First-principles data

Calculations on SrBaSiO4 (P2_12_12_1) with DFT (r2SCAN) yield an entropy of lattice vibrations at 50 K of 14.0 J/(mol K), an entropy of lattice vibrations at 100 K of 49.0 J/(mol K), an entropy of lattice vibrations at 200 K of 112.7 J/(mol K), an entropy of lattice vibrations at 298 K of 161.0 J/(mol K), an entropy of lattice vibrations at 600 K of 263.9 J/(mol K) and an entropy of lattice vibrations at 1000 K of 347.9 J/(mol K).

With r2SCAN+rVV10, we obtain for Bi2AgSc (P4/nmm) an energy above hull (E_hull) of 110 meV per atom, a cohesive energy (E_coh) of 3.44 eV per atom, a D(E_F) of 0.30 per eV per atom, an unenhanced Sommerfeld coefficient γ of 2.84 mJ/(mol K²), a D_calc of 9.76 g/cm³ and a ΔH_f (incl. SOC) of -0.295 eV per atom.

With DFT (r2SCAN), we obtain for Pt7ScBa2As3 (I-4m2) an energy above hull (E_hull) of 31 meV per atom, a cohesive energy (E_coh) of 5.29 eV per atom, a D(E_F) of 0.38 per eV per atom, an unenhanced Sommerfeld coefficient γ of 11.7 mJ/(mol K²), a D_calc of 12.3 g/cm³ and a ΔH_f (incl. SOC) of -0.912 eV per atom.

With DFT (r2SCAN), we obtain for OsTiLi2O6 (R3) an energy above hull (E_hull) of 37 meV per atom, a cohesive energy (E_coh) of 5.43 eV per atom, a D(E_F) of 0.29 per eV per atom, an unenhanced Sommerfeld coefficient γ of 6.7 mJ/(mol K²), a D_calc of 5.90 g/cm³ and a ΔH_f (incl. SOC) of -2.133 eV per atom.